Simulation summary

YPSe₃ (P2₁/c) was studied in r²SCAN+rVV10, where its E_form equals -1.11 eV atom⁻¹. Sc₈Ta (I4/mmm) was studied in r2SCAN, where its E_form equals 0.12 eV atom⁻¹. Within MACE-MPA-0 (machine-learned potential), La₂AgCu (Fm-3m) is found to have an E_form of -0.19 eV atom⁻¹. Nb₂Rh₃ (Immm) was studied in PET-MAD-S 1.6 (machine-learned potential), where its E_form equals -0.47 eV atom⁻¹. Nb4InC2Te (P-6m2) was studied in r2SCAN, where its E_form equals -0.49 eV atom⁻¹. alacránite (As8S9) (P2/c) was studied in HSE06+D3, where its E_form equals -0.13 eV atom⁻¹. Within r²SCAN+rVV10, MoMn₃As₃ (P-1) is found to have an E_form of -0.37 eV atom⁻¹. Within LDA, ordered GaTe₀.₅Se₀.₅ (P2/m) is found to have an E_form of -0.41 eV atom⁻¹. Within PBEsol, CaZn₂As₂ (P4/nmm) is found to have an E_form of -0.42 eV atom⁻¹. Within SCAN, Ti7NbS8 (P-6m2) (remark: doubtful: it includes the strain energy of another functional's geometry) is found to have an E_form of -1.60 eV atom⁻¹. KCa2AcTe4 (P2/m) was studied in r²SCAN+rVV10, where its E_form equals -1.80 eV atom⁻¹. ordered Sc₀.₈In₀.₂N (P4/nmm) was studied in r2SCAN, where its E_form equals -1.72 eV atom⁻¹.